{"compound": "SrCa3Te4", "space_group": "Cmmm", "system": "nitrogen atom occupying a tellurium lattice site (N_Te), 4i Wyckoff site with reduced coordinates (0, 0.25, 0)", "method": "r2SCAN+rVV10 with HSE06 band edges", "ZPL energy for electron capture by the 0 charge state [eV]": 1.85, "lattice reorganization energy λ (e⁻ capture, initial q = 0) [eV]": 0.56, "avg. phonon energy (e⁻ capture at q = 0) [meV]": 23, "lower bound on the Huang–Rhys factor S for electron capture in charge state 0": 24.4, "classical CC-diagram barrier to nonradiative electron trapping by a defect of charge 0 [eV]": 0.75, "emission peak energy for radiative electron capture in charge state 0 [eV]": 1.30}
{"compound": "LaBN2", "space_group": "R-3c", "method": "evGW0 from r2SCAN", "minimum direct band gap (evGW0) [eV]": 3.67}
{"compound": "layered LiCrO2", "space_group": "R-3m", "method": "HSE03", "remark": "not the ground state", "calculated E_gap [eV]": 3.80}
{"compound": "LiLa2FeO6", "space_group": "R-3", "method": "rev-vdW-DF2+U", "remark": "not the ground state", "maximum atom-resolved spin moment [μB]": 2.973}
{"compound": "V2WAl", "space_group": "Ama2", "method": "r2SCAN meta-GGA", "V/N [Å^3/atom]": 14.2}
{"compound": "Sb2Se3", "space_group": "Fdd2", "system": "electrons", "method": "HSE06 with spin–orbit coupling", "Seebeck coefficient at room temperature and a carrier concentration of 1e+18 cm⁻³ [μV/K]": -306, "Seebeck coefficient at room temperature and a carrier concentration of 1e+19 cm⁻³ [μV/K]": -137, "Seebeck coefficient at room temperature and a carrier concentration of 1e+20 cm⁻³ [μV/K]": -82, "Seebeck coefficient at room temperature and a carrier concentration of 1e+21 cm⁻³ [μV/K]": -32}
{"compound": "Cmcm YBO3(100) on I41/amd HfSiO4(101)", "method": "r2SCAN+rVV10 with HSE06 band edges", "valence band offset of YBO3 with respect to HfSiO4 [eV]": 0.22, "conduction band offset of YBO3 with respect to HfSiO4 [eV]": 0.05}
{"compound": "CaYb2O4", "space_group": "Pnma", "method": "r2SCAN meta-GGA", "mean Bader effective charge QB of Ca [e]": 1.58, "mean Bader effective charge QB of Yb [e]": 2.09, "mean Bader effective charge QB of O [e]": -1.44}
{"compound": "Rb2CaH4", "space_group": "I4/mmm", "method": "r2SCAN+rVV10", "harmonic average of the effective mass of holes over crystal directions [m₀]": 1.687}
{"compound": "C17H15N3O4S", "space_group": "P-1", "method": "r2SCAN+rVV10", "enthalpy of formation [eV/atom]": -0.11}
{"compound": "TaNb2CN2", "space_group": "Cm", "method": "WC", "density of electronic states g(E) within roughly 0.2 eV on either side of the Fermi level [states/eV per atom]": 0.461}
{"compound": "AgAuGa2Te4", "space_group": "I-4", "system": "electron carriers", "method": "HSE06 with spin–orbit coupling", "Seebeck coefficient at 900 K and a carrier concentration of 1e+18 cm⁻³ [μV/K]": -289, "Seebeck coefficient at 900 K and a carrier concentration of 1e+19 cm⁻³ [μV/K]": -145}
{"compound": "BaMg2(AsO4)2", "space_group": "R-3", "method": "r2SCAN meta-GGA", "average electron effective mass [m₀]": 0.46}
{"compound": "ZrNb2C2", "space_group": "Immm", "method": "r2SCAN meta-GGA", "stiffness matrix element C44 [GPa]": 84.3, "stiffness matrix element C55 [GPa]": 158, "stiffness matrix element C66 [GPa]": 131}
{"compound": "CoMnCr2O6", "space_group": "R3", "method": "r2SCAN+U shifted to the HSE06 gap", "calculated excess of the optical onset over the energy gap [eV]": 0.02, "photon energy at which the direct absorption coefficient reaches 10 μm⁻¹ [eV]": 2.72, "direct absorption coefficient at 589 nm [per μm]": 0.00, "maximum theoretical PV efficiency for a 0.5-micrometer-thick absorber (direct absorption only) [%]": 9.7}
{"compound": "NaCl-type magnesium selenide", "system": "oxygen atom occupying a selenium lattice site (O_Se), at the defect's most favorable μ limit", "method": "r2SCAN with HSE06 band edges", "defect formation energy ΔHD,q (q = +2, EF = EV) [eV]": 2.16, "defect formation energy ΔHD,q (q = 0, EF = EV) [eV]": 1.71, "defect formation energy ΔHD,q (q = -1, EF = EV) [eV]": 4.89}
{"compound": "Ba2RhBiN", "space_group": "P4/mmm", "method": "r2SCAN+rVV10", "EFG Vzz (Ba) [×10²¹ V/m²]": 12.9, "(Vxx − Vyy)/Vzz at the Ba site": 0.42, "magnitude of CQ(Ba) [MHz]": 73.3, "highest zero-field quadrupole resonance frequency of the Ba nuclei [MHz]": 37.7, "EFG Vzz (Rh) [×10²¹ V/m²]": -18.5, "(Vxx − Vyy)/Vzz at the Rh site": 0.00}
{"compound": "HgCdGeO4", "space_group": "Cmcm", "method": "HSE06 hybrid DFT", "calculated E_gap [eV]": 2.30}
{"compound": "BiO2 (dibismuth tetroxide)", "space_group": "C2/c", "method": "r2SCAN meta-GGA", "average electron effective mass [m₀]": 0.80}
{"compound": "InCr2VO6", "space_group": "R3", "method": "r2SCAN+U", "B0 [GPa]": 214}
{"compound": "LaNi2B2C (lanthanum nickel borocarbide)", "space_group": "I4/mmm", "system": "neutral nickel vacancy (V_Ni), Ni-rich regime", "method": "r2SCAN meta-GGA", "unrelaxed defect formation energy [eV]": 1.82, "variation of the total magnetic moment [μB]": 0.0}
{"compound": "V5FeNi2", "space_group": "P-4m2", "system": "double counting: fixed, bands: pbesol, kelvin: 600", "method": "PBEsol+DMFT at 600 K with a fixed double counting, paramagnetic", "Eg (DMFT, paramagnetic) [eV]": 0.0, "ratio of the DMFT effective mass to the band mass": 1.45, "electronic specific heat coefficient γ per formula unit from dynamical mean-field theory [mJ/(mol K²)]": 47.6, "maximum persistent local magnetic moment along one axis in the paramagnetic state (DMFT) [μB]": 0.56, "largest DMFT instantaneous local moment m_inst along the spin quantisation axis [μB]": 1.92}
{"compound": "Sc2InAlN4", "space_group": "P3m1", "system": "pressure: 8 GPa", "method": "DFT-LDA", "calculated Eg (direct) [eV]": 1.018}
{"compound": "Sc3NiGa3Ge2", "space_group": "P-62m", "method": "HSE12s+SOC", "calculated E_gap [eV]": 0.00}
{"compound": "La2NiRhBi4", "space_group": "P-4m2", "method": "r2SCAN+rVV10", "number of electrons in occupied 5d states per La atom": 2.2, "number of electrons in occupied 4f states per La atom": 0.2, "centre of gravity of the occupied La 4f states with respect to the Fermi energy [eV]": -1.65, "number of electrons in occupied 3d states per Ni atom": 9.0, "centre of gravity of the occupied Ni 3d states with respect to the Fermi energy [eV]": -1.57, "number of electrons in occupied 4d states per Rh atom": 8.5}
{"compound": "Li2Mo2O5(SeO3)2", "space_group": "Pmn21", "method": "r2SCANh", "calculated smallest valence-to-conduction band separation at the same k-point [eV]": 3.54}
{"compound": "Ag2HgI4 (silver mercuric iodide)", "space_group": "I-4", "method": "r2SCAN and r2SCAN+rVV10", "remark": "signs depend on the cell's orientation", "ionic contribution to the electro-optic coefficient r41 [pm/V]": -8.74, "ionic contribution to the electro-optic coefficient r63 [pm/V]": -5.71, "ionic contribution to the electro-optic coefficient r51 [pm/V]": 0.80, "ionic contribution to the electro-optic coefficient r13 [pm/V]": 0.51}
{"compound": "Mg2GaGe", "space_group": "P21/m", "system": "neutral Ge vacancy, 32-atom cell", "method": "DFT (PBEsol)", "density of electronic states g(E) within roughly 0.4 eV on either side of the Fermi level [states/eV per atom]": 0.282}
{"compound": "CsNF6", "space_group": "R-3m", "method": "r2SCAN meta-GGA", "magnitude of CQ(N) [MHz]": 0.018, "highest zero-field quadrupole resonance frequency of the N nuclei [MHz]": 0.013, "EFG Vzz (F) [×10²¹ V/m²]": 38.1, "(Vxx − Vyy)/Vzz at the F site": 0.02}
{"compound": "Y2MgHfO6", "space_group": "P21/c", "method": "r2SCAN shifted to the HSE06 gap", "photon energy at which the direct absorption coefficient reaches 1 μm⁻¹ [eV]": 6.74, "calculated excess of the optical onset over the energy gap [eV]": 0.32, "photon energy at which the direct absorption coefficient reaches 10 μm⁻¹ [eV]": 7.04, "direct absorption coefficient at 589 nm [per μm]": 0.00, "maximum theoretical PV efficiency for a 0.5-micrometer-thick absorber (direct absorption only) [%]": 0.0}
{"compound": "Mg2CoRhAs2", "space_group": "Ibam", "method": "HSE06 hybrid DFT", "calculated E_gap [eV]": 0.00}
{"compound": "rutile-type ruthenia", "lab value": "a = 4.51, c = 3.11 Å (tetragonal)", "method": "r2SCAN meta-GGA", "cell length a [angstrom]": 4.480, "c lattice constant [angstrom]": 3.106}